Simulation summary

At the rev-vdW-DF2 level, trigonal GaAlSeS [P3m1] shows a unit-cell volume of 93.41 Å³ and a number of formula units Z of 1.